Simulation summary

Compound, Symmetry, Method, Remark, Magnetic moment [μB/formula unit]
Li2MnBr4, No. 65, r2SCAN+U, -, 0.00
Ti2InC MAX phase, -, DFT (r2SCAN), -, 0.00
Ag16Sn7TcSe16S8, No. 6, r2SCAN+rVV10, -, 0.00
MnCoNi2, No. 216, LDA (VWN), another spin order may be lower, 4.97
Ag2TeO2, No. 164, r2SCAN+rVV10, -, 0.00
Ca2IrAu, No. 225, DFT (r2SCAN), -, 0.00
NiO, No. 160, vdW-DF-cx, other calculations of this phase find no net moment, 1.74
MnPdNiAl, No. 99, DFT (PBEsol), another spin order may be lower, 4.25
ThNi9Si4, No. 140, DFT (r2SCAN), -, 0.00
skutterudite IrP3, Im-3, DFT (r2SCAN), -, 0.00
La12Bi3AsO28, C2/m, r2SCANh, -, 0.00
MnCo7O12, No. 2, PBE+U, another spin order may be lower, 2.0
Sc3Ni2Al, No. 227, DFT (r2SCAN), -, 0.00
Cs2MnO2, No. 72, PBE+U, -, 0.00
monoclinic Li3Co2SbO6, -, r2SCAN+U, the magnetic order is undecided, 0.00
Ti8C7, No. 225, DFT (r2SCAN), -, 0.00
NaZnP, P63/mmc, HSEsol, -, 0.00
FeCu2Zn4, No. 139, DFT (LDA), "doubtful: the run may have ended in a false, metastable or unconverged electronic or spin state", 0.00
KYbSiS4, P21, vdW-DF3-opt2, -, 0.94
Mn2ZnAl6Sb6Te3, No. 146, r2SCANh, -, 0.00
TlAg16Al7B8Se32, No. 81, r2SCANh, -, 0.00
ThIrSi3, No. 107, DFT (r2SCAN), -, 0.00
LuAlF6, R-3, r2SCAN+rVV10, -, 0.00
CaCrSb, P4/nmm, r2SCANh, -, 0.00
KSi3As3, No. 31, r2SCAN+rVV10, -, 0.00
ThNCl, No. 129, r2SCAN+D4, -, 0.00
RbCrF6, R-3, r2SCAN+SOC, -, 1.00
MnAuAl4, No. 97, optB88-vdW, another spin order may be lower, 2.03
GaAlAs2, No. 33, DFT (r2SCAN), -, 0.00
K2ZnH4, No. 62, rev-vdW-DF2, -, 0.00
Re3Tc5OsGe, Amm2, DFT (r2SCAN), -, 0.00
Ag2HgGeSe4, I-4, r2SCAN+rVV10, -, 0.00